When FeMnTa6 in I4/mmm, No. 139 is calculated with r2SCAN meta-GGA, the g(E_F) is 0.55 per eV per atom.
When stannite CdAg2GeSe4 is calculated with PET-MAD-S 1.6 (machine-learned potential), the bulk elastic modulus is 49 GPa.